DFT results

orthorhombic Ca₂Sn, Ca vacancy, site 4c at 0.02 0.25 0.18 by r2SCAN with HSE06 band edges → acceptor level (0/−) above Ev 0.01 eV, acceptor level (0/−) below Ec 0.38 eV, double acceptor level (−/2−) above Ev 0.03 eV, double acceptor level (−/2−) below Ec 0.36 eV
LaSbO₄ (space group #15) by r2SCAN meta-GGA → phonon free energy Fph(50 K) 64 meV per atom, phonon free energy Fph(100 K) 62 meV per atom, phonon free energy Fph(200 K) 53 meV per atom, phonon free energy Fph(298 K) 36 meV per atom, phonon free energy Fph(600 K) -53 meV per atom, phonon free energy Fph(1000 K) -226 meV per atom
Cr2MoO8 (space group Cm) by r2SCAN+U+rVV10 → elastic stiffness constant C46 -2.2 GPa
Rh₂HfGa (space group #139) by r2SCAN meta-GGA → principal component of the electric field gradient at the rhodium site 2.25 ×10²¹ V/m², asymmetry parameter η of the Rh EFG tensor 0.00, principal component of the electric field gradient at the hafnium site -2.86 ×10²¹ V/m², asymmetry parameter η of the Hf EFG tensor 0.00, Hf quadrupolar coupling magnitude 233 MHz, highest nuclear quadrupole resonance frequency of hafnium 49.9 MHz
Na₂MnGeO₄ (space group #7) by HSE06 hybrid DFT → calculated electronic band gap 3.37 eV
BeRe₂O₈ (space group #164) by r2SCAN+rVV10 shifted to the HSE06 gap → energy at which direct absorption first reaches 1 per micrometre 5.30 eV, calculated absorption threshold measured from the band-gap energy 0.13 eV, energy at which direct absorption first reaches 10 per micrometre 5.37 eV, direct-transition absorption coefficient α(589 nm) 0.00 per μm, ideal PCE at 0.5 μm absorber thickness (direct transitions only) 0.0 %
LaTiGe (space group #129), (100) face, 8.2 Å film by HSE06 hybrid DFT (remark: doubtful: it includes the strain energy of another functional's geometry) → surface formation energy 1.21 J/m²
K₂CN₂ (space group #12) by GGA-PBEsol (remark: doubtful) → hole effective mass (harmonic mean over directions) 2.988 m0
LaAgO₃ (space group #40) by optB88-vdW (remark: doubtful) → me* 2.57 m0
ZrCu9In2 (space group R-3m), neutral Cu vacancy (site 2 of 3), 36-atom cell, from the pure elements by MACE-MPA-0 (machine-learned potential) → E_f 1.02 eV
Pd(110)/Mg₂GeO₄(110) by r2SCAN+rVV10 → closest atomic contact across the interface 1.98 angstrom, interface dipole potential step ΔV -0.909 eV
Rb₂USnSe₄ (space group #10) by r2SCAN+rVV10 → magnetic moment 0.00 μ_B/atom